{"compound": "SrCaCu₂Al₆", "space_group": "Amm2", "method": "r²SCAN+rVV10", "heat of formation [eV/atom]": -0.3}
{"compound": "Cs₂SnSb₂", "space_group": "Ibam", "method": "r²SCAN+rVV10", "principal component of the electric field gradient at the antimony site [×10²¹ V/m²]": -36.0, "Sb-site field-gradient asymmetry parameter": 0.58, "absolute value of the nuclear quadrupole coupling constant of antimony [MHz]": 473, "highest Sb NQR frequency [MHz]": 134}
{"compound": "Rb₂Ti(IO₃)₆", "space_group": "R3̄", "method": "HSE06", "calculated band gap [eV]": 4.0}
{"compound": "Sr4BiAsO", "space_group": "I4mm", "system": "electrons", "method": "r²SCAN+SOC", "300 K Seebeck coefficient when doped to 1e+18 carriers per cubic centimeter [μV/K]": -351, "300 K Seebeck coefficient when doped to 1e+19 carriers per cubic centimeter [μV/K]": -168, "300 K Seebeck coefficient when doped to 1e+20 carriers per cubic centimeter [μV/K]": -54}
{"compound": "Sc4Se3SCl4", "space_group": "Fmm2", "system": "+1% biaxial strain in the (001) plane", "method": "HSE06+D3(BJ)", "lowest zone-centre optic mode frequency (negative when imaginary) [cm⁻¹]": 83.11}
{"compound": "Ag₄Au₄In₃", "space_group": "Immm", "method": "r²SCAN", "free-carrier plasma energy without interband screening [eV]": 7.34, "smallest eigenvalue of the unscreened plasma frequency tensor [eV]": 6.43, "plasmonic quality factor −ε_1/ε_2 at 633 nm": 2.5, "percentage of solar radiation absorbed by an opaque slab [%]": 17, "light transmittance τ_v of a 10 nm layer [%]": 35, "hyperbolic spectral bandwidth Δ(ħω) [eV]": 0.00}
{"compound": "T2-MgAl2C2", "space_group": "P-3m1", "system": "Si on Al's site, in the growth that favours it most", "method": "r²SCAN with HSE06 band edges", "energy of formation for net charge +1 with the electron chemical potential at the VBM [eV]": -0.60, "energy of formation for net charge 0 with the electron chemical potential at the VBM [eV]": 1.88, "energy of formation for net charge -1 with the electron chemical potential at the VBM [eV]": 4.97}
{"compound": "NbZn", "space_group": "P4/mmm", "method": "r²SCAN", "worst-axis resistivity scaling figure of merit ρ_0 × λ [×10⁻¹⁶ Ω m²]": 23.9}
{"compound": "Cu₂GaAlO₂(AsO₄)₂", "space_group": "P2₁", "method": "r²SCAN", "E(VB) − E(VB−1) in the spin channel of the valence-band maximum [eV]": 0.01}
{"compound": "TiSSe", "space_group": "Pnma", "method": "PBEsol", "V/N [Å^3/atom]": 20}
{"compound": "GaP/InₓAl₁₋ₓP (x = 0.25) on a (110) In₀.₂₅Al₀.₇₅P substrate", "method": "HSE06+SOC", "conduction band offset E_c(second layer) − E_c(first layer) [eV]": -0.327, "valence band offset E_v(first layer) − E_v(second layer) [eV]": 0.493, "calculated energy gap of the first layer [eV]": 2.039, "calculated energy gap of the second layer [eV]": 2.205}
{"compound": "GaAl2Sb3", "space_group": "Cc", "system": "holes", "method": "r²SCAN+SOC", "remark": "The undoped crystal's own electrons and holes change the coefficient by 10 μV/K or more up to 10¹⁸ per cm³ at 900 K, and the second set's often at heavier doping and lower temperature too. Those values hang on the gap, and on giving electrons and holes the same relaxation time. r2SCAN usually makes a gap too narrow. HSE06 gives these bands a gap of 1.35 eV", "600 K Seebeck coefficient when doped to 1e+18 carriers per cubic centimeter [μV/K]": 518, "600 K Seebeck coefficient when doped to 1e+19 carriers per cubic centimeter [μV/K]": 322, "600 K Seebeck coefficient when doped to 1e+20 carriers per cubic centimeter [μV/K]": 149, "600 K Seebeck coefficient when doped to 1e+21 carriers per cubic centimeter [μV/K]": 55}
{"compound": "HfTi₃N₄(110) surface", "space_group": "Cmmm", "system": "outermost layer half a layer of Ti, subsurface 2 N", "method": "r²SCAN", "surface formation energy [J/m^2]": 3.1}
{"compound": "In₂AlSb₃", "space_group": "I4̄m2", "system": "Sb-on-Al antisite (Sb_Al)", "method": "r²SCAN+rVV10 with HSE06 band edges", "(+2/+1) double donor level above the valence band [eV]": 0.15, "(+2/+1) double donor level below the conduction band [eV]": 0.78, "(+1/0) donor level above the valence band [eV]": 0.55, "(+1/0) donor level below the conduction band [eV]": 0.39}
{"compound": "B1 CdO", "method": "r²SCAN0", "Debye temperature [K]": 381, "experiment": "Debye temperature = 415 K (cubic)"}
{"compound": "TlCuMn₂Cl₆", "space_group": "C2/c", "method": "r²SCAN+U+rVV10", "principal component of the electric field gradient at the thallium site [×10²¹ V/m²]": -7.36, "Tl-site field-gradient asymmetry parameter": 0.84, "principal component of the electric field gradient at the copper site [×10²¹ V/m²]": 2.00, "Cu-site field-gradient asymmetry parameter": 0.68, "absolute value of the nuclear quadrupole coupling constant of copper [MHz]": 10.6, "highest Cu NQR frequency [MHz]": 5.71}
{"compound": "Sc5Rh2", "space_group": "C2/c", "method": "r²SCAN", "plasma frequency [eV]": 1.55, "√⟨v_F²⟩ [×10⁵ m/s]": 1.35, "electrical resistivity times electron MFP [×10⁻¹⁶ Ω m²]": 31.1, "lowest free-carrier plasma energy [eV]": 1.31, "largest intraband plasma frequency [eV]": 1.78, "best-axis ρλ [×10⁻¹⁶ Ω m²]": 25.3}
{"compound": "NbMoO₅", "space_group": "P4/nmm", "method": "r²SCAN", "unit cell dimension a [Å]": 6.999, "length of lattice vector c [Å]": 4.003}
{"compound": "ScWMoO₆", "space_group": "P3̄1c", "system": "calculated at 600 K", "method": "r²SCAN+U", "frequency at 50% cumulative lattice thermal conductivity [cm⁻¹]": 59, "frequency at 90% cumulative lattice thermal conductivity [cm⁻¹]": 183}
{"compound": "Au₆InO₈", "space_group": "Fm3̄m", "method": "r²SCAN", "density of states within about 0.4 eV of the Fermi energy [states/eV per atom]": 0.412}
{"compound": "MnIn2GaO6", "space_group": "P1", "method": "r²SCAN+U", "NN Ga–O separation [Å]": 1.89, "NN Mn–O separation [Å]": 1.91, "NN In–O separation [Å]": 2.09}
{"compound": "NaGaSi2N4", "space_group": "I-4", "system": "B on Si's site", "method": "r²SCAN, against HSE06's band edges", "donor level below the CBM [eV]": 2.63, "E_A − E_V [eV]": 1.66, "deepest defect transition level, from the nearer of the VBM and CBM [eV]": 1.66}
{"compound": "ErAuIn", "space_group": "P-62m", "method": "r²SCAN", "erbium 5d density of states at the Fermi energy per eV per erbium atom": 0.47, "gold 5d density of states at the Fermi energy per eV per gold atom": 0.054, "indium 5s density of states at the Fermi energy per eV per indium atom": 0.023, "indium 5p density of states at the Fermi energy per eV per indium atom": 0.26}
{"compound": "SrTi₁₁O₂₀", "space_group": "P1̄", "method": "r²SCAN+U", "effective mass of electrons [m₀]": 12.00}